First-principles data

K2LiScI3Br3 (Cm) by r²SCAN+D3(BJ)-ATM → one-third of the trace of the high-frequency dielectric tensor 3.576, static refractive index n(0) averaged over directions 1.891
NaLi2AsO4 (Pmn21), at 600 K by r2SCAN → phonon frequency below which 50% of the heat is carried for a grain size of 100 nm 77 cm-1, phonon frequency below which 90% of the heat is carried for a grain size of 100 nm 279 cm-1
Bi₃Se₄ (R3̄m), under biaxial strain of -3% in the (0001) plane by r²SCAN+D3(BJ) (remark: doubtful) → energy difference ΔE with respect to the unstrained lattice 11.86 meV per atom
Zr₄SnC₂Bi (P6̄m2) by r2SCAN → colour parameter L* 76, CIELAB a* (+ red, − green) -4, b* value 4, chroma (C*ab) 6
triclinic Mg₂B₂O₅, B-site Si, Wyckoff position 2i (0.2, 0.68, 0.36) by DD-RSH-CAM → transition level (-/+) above Ev 6.48 eV, transition level (-/+) below Ec 3.23 eV
Mg₆SeTe₅ (R3), under biaxial strain of +3% in the (101̄0) plane by HSE06 → c-axis length 22.67 angstrom, density 3.566 g/cm^3, average nearest-neighbor distance 2.736 angstrom, minimum first-shell coordination distance d_min of Te 2.792 angstrom, first-shell Te bond distance (max.) 2.860 angstrom, strain component in the direction normal to (101̄0) -2.599 %
KPrO₂ (R3̄m) by r2SCAN → electron Fröhlich parameter αe 2.89, electron polaron stabilization energy 176 meV, electron polaron mass 1.3 mₑ, mean LO phonon frequency ωLO 58 meV
TiOBr (Pmmn) by r²SCAN+U+rVV10 → average on-site force constant of Ti 228 N/m, average on-site force constant of O 190 N/m, average on-site force constant of Br 88 N/m
LiAmS₂ (R3̄m) by r2SCAN → saturation magnetic polarisation Js 0.82 T, spin polarization P at the Fermi energy 100 %
InAs/In₀.₅Ga₀.₅Sb interface, strained to In₀.₁₂₅Al₀.₈₇₅Sb (001) by HSE06 + SOC → CBM of In₀.₅Ga₀.₅Sb relative to InAs 0.734 eV, VBM of InAs relative to In₀.₅Ga₀.₅Sb -0.544 eV, calculated bandgap of InAs 0.100 eV, calculated bandgap of In₀.₅Ga₀.₅Sb 0.291 eV
CaY₂InN (P4/mmm), Ca-site Hf, doped with 16.7% hafnium by PBEsol → density of states within about 0.4 eV of the Fermi energy 0.297 states/eV per atom
RhZr₂Te₄ (C2/m) by r²SCAN+rVV10 → volume-specific absorption cross-section σ_abs/V of a small sphere in H₂O (400–700 nm) 18 μm²/μm³, volume-specific absorption cross-section σ_abs/V of a small sphere in H₂O (700–1350 nm) 6.9 μm²/μm³
Ba₆BiP₂Br₃ (C2/m) by r²SCAN+rVV10 → volume 38.8 Å³ per atom
SrY₂Te₄ (P2/m) by r²SCAN+rVV10 → κL along a at 300 K (BTE, r2SCAN) 3.99 W/m-K, phonon thermal conductivity along b at 300 K from r²SCAN Boltzmann transport calculations 4.72 W/m-K, c-axis phonon thermal conductivity κph at T = 300 K (Boltzmann transport equation, r²SCAN meta-GGA) 3.02 W/m-K, Λ50 at 300 K (phonon BTE, r2SCAN) 19.1 nm, isotope-pure κph at T = 300 K, averaged over directions (BTE, r2SCAN) 3.87 W/m-K, relative weight of four-phonon processes in the scattering of heat-conducting phonons at 300 K (r2SCAN Boltzmann transport) 7.1 %
Cu₃Ge (100) on top of MgSb₂O₆ (101) by r²SCAN+rVV10 → shortest nearest-neighbor distance across the interface 1.95 angstrom, interfacial dipole shift -0.425 eV
GeC (P-6m2), -2% biaxial strain in the (0001) plane by HSEsol → calculated minimum direct band gap 2.828 eV